First-principles data

crystal	space group	method	result
YTeF	R-3m	DFT (PBEsol)	volume of the unit cell (hexagonal axes) 425.6 Å³; number of formula units Z 6
Cl$_{2}$Hf	Fm$\bar{3}$m	DFT (PBEsol)	volume of the unit cell 229.9 Å³; number of atoms in the cell 12; volume per atom 19.15 Å³
AlPRb	C2/m	WC	volume of the unit cell 303.1 Å³; number of formula units Z 4
CaI$_{3}$Tl	P2$_{1}$/m	r²SCAN+rVV10	volume of the unit cell (10 atoms) 408.9 Å³